Q: What does r²SCAN+rVV10 give for SrLaPSe (space group R3m, #160)?
A: The energy above hull (E_hull) is 65 meV/atom, the cohesive energy is 5.14 eV/atom and the density is 4.78 g/cm^3.

Q: What does r²SCAN+rVV10 give for Tl2ZrSe3 (space group P21/m)?
A: The energy above hull (E_hull) is 0.0 meV/atom, the cohesive energy is 4.18 eV/atom, the density is 7.30 g/cm^3 and the ΔHf (incl. SOC) is -1.006 eV/atom.